crystal  symmetry  case  method  result  experimental value
monoclinic BaAsSe$_2$  C2, #5  -  r²SCAN+rVV10 and r²SCAN  Frohlich constant for electrons 1.51; electron-polaron binding energy E$_b$ 22 meV; polaron mass for electrons 0.51 m_0; Fröhlich coupling constant α for holes 2.12; binding energy of the hole polaron 32 meV; polaron effective mass m$_p$* (holes) 1.1 m_0  -
orthorhombic TiMo$_2$Al$_9$  Fmmm, #69  -  HSEsol  N(E) within ~0.4 eV of E$_F$ 0.257 states/eV per atom  -
orthorhombic Tb$_2$Co$_3$Ge$_5$  Ibam, #72  -  r2SCAN  net non-4f magnetic moment 0.91 μB per formula unit; magnetization excluding 4f moments 0.066 T; spin polarization P at E$_F$ (%, excl. 4f moments) -10  -
cubic In$_4$As$_3$P  P-43m, #215  (100)-oriented surface, outermost layer a half-occupied layer of As, subsurface 2 In  r²SCAN+rVV10  outward displacement of the outermost As atoms relative to the slab centre 0.06 Å  -
SrPb2OsO6  P21/c  -  r2SCAN  principal EFG component V$_{zz}$ at the Sr site -8.11 ×10²¹ V/m²; EFG asymmetry (Sr) 0.42; magnitude of the Sr quadrupole coupling constant 59.8 MHz; max. NQR freq. (Sr) 9.82 MHz; EFG asymmetry (Pb) 0.96  -
cubic double perovskite strontium aluminum niobate  -  -  r²SCAN+SOC  spin-orbit splitting energy Δ$_0$ of the valence band 0.018 eV; valence-band spin splitting Δ$_v$ 0.00 meV; valence-band spin-splitting constant 0.00 eV Å; conduction-band spin-orbit splitting Δ$_{SO}$ 0.10 eV; conduction-band spin splitting Δ$_c$ 0.00 meV  -
tetragonal Cu$_2$AlBSe$_4$  I-4, #82  -  r2SCAN  r2SCAN-calculated ε$_{inf}$ 7.82  -
cubic carbon (C)  Fd-3m, #227  defect pair of N at a substitutional site and Sn at a substitutional site  HSE06  E$_b$ for (N$_\text{C}$-Sn$_\text{C}$)$^{+}$ from N$_\text{C}^{+}$ + Sn$_\text{C}^{0}$ (positive means attraction) 1.58 eV; E$_b$ for (N$_\text{C}$-Sn$_\text{C}$)$^{0}$ from N$_\text{C}^{0}$ + Sn$_\text{C}^{0}$ (positive means attraction) 1.52 eV; E$_b$ for (N$_\text{C}$-Sn$_\text{C}$)$^{-}$ from N$_\text{C}^{-}$ + Sn$_\text{C}^{0}$ (positive means attraction) 2.28 eV  -
trigonal KSr$_2$Nb$_3$O$_9$  P-3m1, #164  -  r2SCAN  R(450 nm) 5 %; R(550 nm) 0.0 %; R(633 nm) 56 %; R(650 nm) 68 %  -
orthorhombic CoNi$_{14}$Rh  Amm2, #38  -  r2SCAN  nearest-neighbour Ni–Ni distance 2.45 Å; d$_{NN}$(Co–Ni) 2.47 Å; d$_{NN}$(Co–Rh) 2.48 Å  -
trigonal SrRhO$_6$I  P312, #149  -  MACE-MPA-0+D3(BJ) (machine-learned potential)  bulk modulus B$_0$ 84 GPa  -
AlB2-type titanium diboride  -  (10-11)-oriented surface  r2SCAN  γ$_{surf}$ 3.2 J/m²  -
CuAl2-type diiron boride  -  (211)-oriented surface  r2SCAN  WF 4.7 eV  Fe2B (I4/mcm): work function = 3.3 eV
cubic MgScIrSi  F-43m, #216  -  PET-OMat-S (machine-learned potential)  min. optical phonon freq. at Γ (imag. as negative) 137.4 cm-1; direction-averaged lattice contribution to the thermal conductivity at 300 K 2.457 W/mK; mean phonon thermal conductivity κ$_{ph}$ at 300 K, excluding phonon-isotope scattering 2.480 W/mK  -
CuInPuS3  Cmcm  -  HSE06  calculated smallest valence-to-conduction band separation at the same k-point 1.20 eV  -
tetragonal Mg$_2$Pt$_5$B  I4mm, #107  -  r2SCAN  TCR at 300 K 0.36 % per K; 77 K resistivity 2.8 μΩ·cm; 8 nm wire resistivity at 300 K along the best of three axes 25 μΩ·cm; current-weighted electron mean free path at 300 K 12 nm; transport relaxation time τ$_{tr}$ (Drude model, 300 K) 19 fs; electronic thermal conductivity from the Wiedemann–Franz law at 300 K 51 W/mK  -